Computed values

Y3PSe2 (Immm) / DFT (r2SCAN) / unit cell volume: 283.1 Å³ / number of atoms in the cell: 12
cubic ceria / hybrid DFT (HSE06) / unit cell volume: 157.0 Å³ / number of formula units Z: 4
zinc-blende aluminum phosphide / rev-vdW-DF2 / volume of the unit cell (8 atoms): 166.3 Å³ / volume per atom: 20.79 Å³
Na4In2PbSn (Pmmm) / r2SCAN+rVV10 / volume of the conventional unit cell (Z = 1): 206.9 Å³ / volume per atom: 25.86 Å³
Ti2ZnO (Cmcm) / hybrid DFT (HSE06) / unit cell volume: 199.6 Å³ / number of atoms in the cell: 16 / volume per atom: 12.47 Å³
CsNaBe2Cl6 (P1) / r2SCAN+rVV10 / unit cell volume: 253.0 Å³ / number of atoms in the cell: 10 / volume per atom: 25.30 Å³
La7Bi3N2 (I4/mmm) / r2SCAN+rVV10 / conventional cell volume (Z = 2): 685.4 Å³
xenon (Im-3m) / DFT-LDA / conventional cell volume: 101.8 Å³ / number of atoms in the cell: 2
SrIn2CdCl6 (R3) / DFT (PBEsol) / unit cell volume (hexagonal axes): 889.3 Å³ / number of formula units Z: 3
bcc indium / PET-OMat-S (machine-learned potential) / conventional cell volume (2 atoms): 55.32 Å³
TiW6 (Fmmm) / DFT (PBEsol) / cell volume: 439.4 Å³ / number of formula units Z: 4
GaBiSe4 (Cmmm) / PBEsol+D3(BJ) / volume of the conventional unit cell: 310.6 Å³ / number of atoms in the cell: 12